Computed values

formula	space group	method	result
Na3Ca4(PO4)3(TeO3)	P6_3, no. 173	r2SCAN shifted to the HSE06 gap	refractive index at 589 nm (across c) 1.70; refractive index at 589 nm (along c) 1.66
AgCu2InF8	I-4, no. 82	r2SCAN shifted to the HSE06 gap	refractive index at 589 nm (across c) 1.86; refractive index at 589 nm (along c) 1.70
NaMgAuTe2	P2/c	r2SCAN+rVV10 shifted to the HSE06 gap	refractive index at 589 nm (nearly perpendicular to the ab plane) 2.72; refractive index at 589 nm (along b) 3.01; refractive index at 589 nm (at 4° from a) 3.10
InB5O8(OH)2	C2, no. 5	r2SCAN shifted to the HSE06 gap	refractive index at 589 nm (nearly perpendicular to the bc plane) 1.67; refractive index at 589 nm (at 6° from c) 1.69; refractive index at 589 nm (along b) 1.72
KInP	C2/m	r2SCAN+rVV10 shifted to the HSE06 gap	refractive index at 589 nm (nearly perpendicular to the ab plane) 3.01; refractive index at 589 nm (along b) 3.52; refractive index at 589 nm (at 3° from a) 3.60
C13H11Cl2NO2S	P-1, no. 2	r2SCAN+rVV10 shifted to the HSE06 gap	refractive index at 589 nm (at 41° from c) 1.64; refractive index at 589 nm (at 53° from b) 1.89; refractive index at 589 nm (at 15° from a) 2.01
La2CuInSe5	Pnma	r2SCAN shifted to the HSE06 gap	refractive index at 589 nm (along a) 3.48; refractive index at 589 nm (along b) 3.40; refractive index at 589 nm (along c) 3.35
Li4ZrIrO6	C2, no. 5	r2SCAN shifted to the HSE06 gap	refractive index at 589 nm (at 9° from b) 2.13; refractive index at 589 nm (at 53° from c) 2.14; refractive index at 589 nm (at 35° from a) 2.38
Y2CBr2	P-3m1, no. 164	r2SCAN+rVV10 shifted to the HSE06 gap	refractive index at 589 nm (across c) 2.56; refractive index at 589 nm (along c) 2.64
NaAg2F3	Pmmn	r2SCAN shifted to the HSE06 gap	refractive index at 589 nm (along a) 1.80; refractive index at 589 nm (along b) 1.79; refractive index at 589 nm (along c) 1.82
K8Pd3H8	C2/m, no. 12	r2SCAN shifted to the HSE06 gap	refractive index at 589 nm (at 27° from c) 2.48; refractive index at 589 nm (along b) 2.39; refractive index at 589 nm (at 47° from a) 2.72
LiTlInF6	P312, no. 149	r2SCAN shifted to the HSE06 gap	refractive index at 589 nm (across c) 1.14; refractive index at 589 nm (along c) 1.12
Mg2Sc3TiS8	R-3m	r2SCAN shifted to the HSE06 gap	refractive index at 589 nm (across c) 2.91; refractive index at 589 nm (along c) 3.54
Na2SnSe3	P2_1/c, no. 14	r2SCAN+rVV10 shifted to the HSE06 gap	refractive index at 589 nm (nearly perpendicular to the ab plane) 2.49; refractive index at 589 nm (at 4° from a) 2.60; refractive index at 589 nm (along b) 2.61
Pd(SO4)2·2H2O	P21/c	r2SCAN+rVV10 shifted to the HSE06 gap	refractive index at 589 nm (along b) 2.14; refractive index at 589 nm (at 3° from a) 2.15; refractive index at 589 nm (nearly perpendicular to the ab plane) 2.43
Li2O2	Cmce, no. 64	r2SCAN shifted to the HSE06 gap	refractive index at 589 nm (along a) 1.50; refractive index at 589 nm (along b) 1.63; refractive index at 589 nm (along c) 1.68